First-principles data

According to r2SCAN, RbAu2Tl2 (C2/m) has a computed band gap of 0.00 eV.